{"formula": "bismuth diselenide", "sg": "C2/m, no. 12", "xc": "r2SCAN+rVV10", "remark": "without LO-TO splitting", "maximum zone-center phonon frequency (no LO-TO splitting) [cm^-1]": 264}
{"formula": "ordered In0.25Ga0.75P0.25As0.75", "sg": "P3m1, no. 156", "xc": "GGA-PBEsol", "remark": "without LO-TO splitting", "maximum zone-center phonon frequency (no LO-TO splitting) [cm^-1]": 329}
{"formula": "HgSnSe", "sg": "Cmme, no. 67", "case": "+1% equibiaxial strain in (001)", "xc": "LDA", "remark": "without LO-TO splitting", "maximum zone-center phonon frequency (no LO-TO splitting) [cm^-1]": 137}
{"formula": "C26H10F4S4", "sg": "P21/c, no. 14", "case": "at a pressure of 2 GPa", "xc": "PET-MAD-S 1.6+D3(BJ) (machine-learned potential)", "remark": "without LO-TO splitting", "maximum zone-center phonon frequency (no LO-TO splitting) [cm^-1]": 3255}